DFT (r2SCAN) run on InIrNa2S4 (space group R-3m, rhombohedral), carriers: holes, per-atom: 0.1 finished: r2SCAN superconducting transition temperature at a doping of 0.1 holes per atom = 20.3 K, r2SCAN-based critical temperature for superconductivity in anisotropic theory under p-type doping of 0.1 holes per atom = 28.8 K, electron-phonon coupling strength calculated with r2SCAN at a hole concentration of 0.1 per atom = 1.22, logarithmic average phonon frequency ω_log at 0.1 holes per atom in r2SCAN = 18.0 meV